Simulation summary

VMgSe$_2$ (No. 51) was studied in r2SCAN+rVV10, where its net moment equals 0.00 μB per atom.
Within PBEsol, FeIr2 (C2/m) (spins 120° spiral) is found to have a net moment of 0.00 μB per atom.
GaY$_2$P$_3$ (No. 31) was studied in r2SCAN+rVV10, where its net moment equals 0.00 μB per atom.
Within PBEsol, MoCoPt2 (Pmm2) (spins parallel) is found to have a net moment of 0.49 μB per atom.
Within r2SCAN+U, Tc$_2$Nb$_2$Cu$_3$O$_{12}$ (No. 201) is found to have a net moment of 0.16 μB per atom.
Within r²SCAN, HgCeSbO (No. 129) is found to have a net moment of 0.25 μB per atom.
Within r2SCAN+rVV10, Al$_2$BeGe$_2$As$_4$ (No. 5) is found to have a net moment of 0.00 μB per atom.
Within MS-B86bl, rhombohedral BiFeO3 (R3c) (-2% biaxial strain in the (10-10) plane) is found to have a net moment of 0.00 μB per atom. Measurements on BiFeO3 (perovskite) find a saturation moment per atom of 0.01 μB (in a saturating field, 5 K, weak ferromagnetism of canted antiferromagnet, epitaxial film, SQUID magnetometry).